| formula | symmetry | method | mean plasma frequency [eV] |
|---|---|---|---|
| B2 CoGa | - | r2SCAN, from the Fermi surface | 4.61 |
| gamma-ZrNiH3 | - | r2SCAN, from the Fermi surface | 3.98 |
| Ru2CuAl3 | Cmmm | r2SCAN, from the Fermi surface | 4.49 |
| Tl2TaNb2S6 | R32 | r2SCAN+rVV10, from the Fermi surface | 2.08 |